{"compound": "HfTi3C3N", "space_group": "No. 160", "method": "r2SCAN", "E_form [eV per atom]": -1.3}
{"compound": "Co-Pt-Ni compound CoPtNi6", "space_group": "No. 187", "method": "PET-OMat-S (machine-learned potential)", "E_form [eV per atom]": 0.0}
{"compound": "PbZn4S3Te2", "space_group": "No. 139", "method": "WC", "remark": "doubtful: it includes the strain energy of another functional's geometry", "E_form [eV per atom]": -0.4}
{"compound": "CaAl2P2 (calcium aluminum phosphide)", "space_group": "No. 194", "method": "HSE06", "E_form [eV per atom]": -0.9}
{"compound": "Zr2PbP (zirconium lead phosphide)", "space_group": "No. 194", "method": "LDA", "remark": "doubtful: it includes the strain energy of another functional's geometry", "E_form [eV per atom]": -1.0}
{"compound": "Pt4Te4SSe3", "space_group": "No. 8", "method": "LDA", "remark": "doubtful: it includes the strain energy of another functional's geometry", "E_form [eV per atom]": -0.3}
{"compound": "Y3Mg3PtCuAu", "space_group": "P-6", "method": "r2SCAN", "E_form [eV per atom]": -0.7}
{"compound": "SrCu2Se4 (strontium copper selenide)", "space_group": "No. 88", "method": "r2SCAN", "E_form [eV per atom]": -0.7}